Simulation summary

Formula	Space group	Case	experiment	Method	Remark	Formation energy per atom [eV atom⁻¹]
monoclinic Po₅Ra₆	C2/m	-	-	r2SCAN+rVV10	-	-1.54
pyrite-type MnTe₂	-	-	formation enthalpy = -30 kcal/mol (298 K)	BEEF-vdW, with its ensemble's spread	-	-0.20
cubic CrNb₂Ru	Fm3̄m	-	-	r2SCAN-L	-	-0.16
triclinic Cu₃Ge₅K₂O₁₄	P1̄	-	-	PBEsol+D3(BJ)	doubtful: it includes the strain energy of another functional's geometry	-1.46
Ga14AlWO24	P1	-	-	r²SCAN	-	-2.09
Hg2OCl2	P-1	-	-	r2SCAN+D4	-	-0.67
trigonal Mg₂S₃SeZn₂	P3m1	-	-	LDA	-	-1.16
TiVB4	P6/mmm	-	-	r²SCAN	-	-0.94
monoclinic PtS₆Se₂W₃	C2/m	-	-	LDA	doubtful: it includes the strain energy of another functional's geometry	-0.60
PbSe₁₋ₓPoₓ (x = 0.257)	Fm3̄m	configurationally random alloy	-	r2SCAN+rVV10	-	-0.56
tetragonal GaPd₆Te	P4/mmm	-	-	r2SCAN-L	-	-0.30
monoclinic Br₆MgSc₂	C2/m	-	-	r²SCAN	doubtful: it includes the strain energy of another functional's geometry	-1.85